First-principles data

Calculations on LuTc2 Laves phase with r2SCAN yield an atomic volume of 17.6 Å^3/atom. With PBEsol, we obtain for the nickel indium lead sulfide Ni3InPbS2 (space group R-3m) an intrinsic resistivity at 300 K of 71.1 μΩ-cm. Calculations on the niobium molybdenum sulfide NbMoS4 (space group Cm) with rVV10 yield an atomic volume of 19.1 Å^3/atom. Calculations on the nickel aluminum silicide NiAlSi (space group P4/nmm) with r2SCAN yield a magnetization M of 0.00 Bohr magnetons per atom. With PBEsol, we obtain for the Ti-Ru-Al compound TiRuAl (space group I4mm) a frequency of the lowest Γ-point optical mode (negative values denote imaginary frequencies) of 192.1 cm^-1. Experiment gives KBrO3 (R3m) a density of 3270 kg/m³ (291 K). Calculations on KBrO3 (space group R3m) with r2SCAN yield a density of 3.28 g/cm3, an E_hull (compound itself excluded from the hull) of 145 meV/atom and a cohesion energy of 2.81 eV per atom. With PBEsol, we obtain for tetragonal YC2 (space group I4/mmm) (-3% uniaxial strain along [001]) a frequency of the lowest Γ-point optical mode (negative values denote imaginary frequencies) of 326.0 cm^-1. With r2SCAN+U, we obtain for MnTcBr4Cl2 (space group C2) a calculated band-gap energy of 1.57 eV.